* MnZnO2F2 (space group Cmmm, orthorhombic): r2SCAN+rVV10 heat of formation -2.1 eV per atom
* C16H16N2O4S (space group P21, monoclinic): r2SCAN+rVV10 C 2p orbital occupancy per atom 2.9, DOS-weighted average of E − E_VBM over occupied C 2p states -4.11 eV, H 1s orbital occupancy per atom 0.7, DOS-weighted average of E − E_VBM over occupied H 1s states -4.87 eV, O 2p orbital occupancy per atom 4.6, DOS-weighted average of E − E_VBM over occupied O 2p states -3.22 eV
* LaRh2As2 (space group I4/mmm): r²SCAN heat of formation -1.0 eV per atom
* V-Cr-Rh compound V6CrRh (space group Cmmm, orthorhombic): r²SCAN average net Bader charge per V atom 0.38 e, average net Bader charge per Cr atom -0.44 e, average net Bader charge per Rh atom -1.84 e
* Sr2MgIn3Al4 (space group P-4m2): r²SCAN unscreened Drude ħω_p 3.82 eV, smallest eigenvalue of the unscreened plasma frequency tensor 1.69 eV, lowest plasmon frequency 11.79 eV, solar energy absorption of an opaque layer 41 %, visible light transmission (VLT) through a 10 nm film 15 %, spectral extent of optical hyperbolicity 0.08 eV
* Mo-Os-Pt compound Mo3OsPt2 (space group P4/mmm, tetragonal), (103)-oriented surface: r²SCAN E_ads of H2O (r2SCAN) -0.78 eV, E_ads of NH3 (r2SCAN) -1.14 eV, adsorption energy of H2O relative to that of NH3 at the r²SCAN level 0.36 eV
* Sc2OsPd (space group P4/mmm): HSEsol (remark: doubtful) ⟨vF⟩ 5.931 10⁵ m/s
* PdGeS (space group Pca21, orthorhombic): r2SCAN with spin–orbit coupling (remark: The undoped crystal's own electrons and holes change the coefficient by 10 μV/K or more up to 10¹⁸ per cm³ at 300 K, up to 10¹⁹ at 600 K and up to 10²⁰ at 900 K, and the second set's often at heavier doping and lower temperature too. Those values, of which some even have their sign reversed, hang on the gap, and on giving electrons and holes the same relaxation time. r2SCAN usually makes a gap too narrow. HSE06 gives these bands a gap of 0.46 eV) undoped c-axis Seebeck coefficient at 300 K -356 uV/K, undoped c-axis Seebeck coefficient at 600 K -211 uV/K, undoped c-axis Seebeck coefficient at 900 K -159 uV/K
* Na3LaY2Se6 (sodium lanthanum yttrium selenide) (space group C2/m, monoclinic): r2SCAN+rVV10 energy above the ground-state hull 6 meV/atom, cohesive energy per atom 4.71 eV per atom, ρ 4.55 g/cm³
* beta-Si3N4, vacancy–boron defect pair (V_{N}–B_{Si}): r²SCAN (remark: B_Si–v_N(-4) can rearrange into a lower defect; the host may rearrange around B_Si–v_N(-4); B_Si–v_N(-4) may not be converged) metastable (-3/-4) defect level above the top of the valence band 5.04 eV
* HfNb2Ge2 (hafnium niobium germanide) (space group P4/mbm, tetragonal): r²SCAN heat of formation -0.6 eV per atom
* Ca-Ni-Cu-Al compound Ca3NiCu2Al6 (space group R-3m, rhombohedral): r²SCAN volume 18 Å3/atom
* InCl (indium chloride) (space group Cmcm, orthorhombic): r2SCAN+rVV10 shifted to the HSE06 gap refractive index in the long-wavelength limit 2.53, optical dielectric constant 6.40, n at 589 nm 2.86, zero-frequency electronic birefringence Δn(0) 0.281, double refraction for 589 nm light 0.522, direct absorption onset at α = 1 μm⁻¹ 1.84 eV
* ZrNb2MoGe4 (zirconium niobium molybdenum germanide) (space group R-3m, rhombohedral): PET-OMAD-S (machine-learned potential) (remark: without LO-TO splitting) maximum zone-center phonon frequency (no LO-TO splitting) 261 cm⁻¹
* Ba8Sb3AsBr4 (space group R-3m, rhombohedral): r2SCAN+rVV10 heat of formation -1.8 eV per atom
* RbTlS2 (rubidium thallium sulfide) (space group I4/mcm, tetragonal): r2SCAN+rVV10 me* (DOS) 0.49 mₑ, effective density of states in the conduction band at 300 K 8.7e+18 cm⁻³, energy difference between the first and second conduction bands 0.89 eV, effective mass (holes) 1.4 mₑ, hole density-of-states effective mass 3.0 mₑ, effective valence band density of states (300 K) 1.3e+20 cm⁻³